Task: estimate the PBEsol result for monoclinic CdSnS (P2_1/m).
Answer: volume of the conventional unit cell (Z = 2) 147.0 Å³

Q: What does PBE give for tetragonal ordered PbS0.8Se0.2 (I4/mmm)?
A: The volume of the conventional unit cell (20 atoms) is 561.3 Å³.

Task: estimate the r2SCAN result for ZnTe (F-43m).
Answer: cell volume (Z = 4) 228.5 Å³

Q: What does GFN1-xTB (tight binding) give for orthorhombic ordered AlAs0.75Sb0.25 (Amm2)?
A: The unit cell volume (16 atoms) is 361.3 Å³.

Q: What does PBEsol give for Ir (R-3m)?
A: The unit cell volume (hexagonal axes) is 126.8 Å³ and the number of atoms in the cell is 9.

Task: estimate the MACE-MPA-0 (machine-learned potential) result for orthorhombic PdAuBi4Sb4 (C222).
Answer: cell volume 564.2 Å³, number of atoms in the cell 20 and volume per atom 28.21 Å³

Task: estimate the PBEsol+D3(BJ) result for Hf4Se3S5 (P3m1).
Answer: unit cell volume 254.3 Å³ and number of atoms in the cell 12

Q: What does r2SCAN+rVV10 give for orthorhombic TcPt3O6 (Cmmm)?
A: The volume of the conventional unit cell (Z = 2) is 224.4 Å³.

Q: What does r2SCAN give for tetragonal AgCuHgSiSe4 (I-4)?
A: The unit-cell volume is 385.4 Å³, the number of formula units Z is 2 and the volume per atom is 24.09 Å³.

Q: What does optB86b-vdW give for Ti2GeC MAX phase (P63/mmc)?
A: The unit cell volume is 105.7 Å³ and the number of atoms in the cell is 8.

Task: estimate the GFN1-xTB (tight binding) result for orthorhombic CoSi (Pnma) (remark: doubtful: it relaxed to a cell whose proportions differ from the given one's by over 8%).
Answer: unit cell volume (8 atoms) 100.6 Å³

Q: What does MACE-MPA-0 (machine-learned potential) give for rhombohedral Ba3Ag2 (R-3)?
A: The cell volume (hexagonal axes, 45 atoms) is 1872 Å³.